TlAsSe₂ in Cc, monoclinic was studied in MPB, on r2SCAN+rVV10 with the gap of HSE06, where its minimum waveguide pitch (two guides, λ = 1550 nm) equals 988 nm.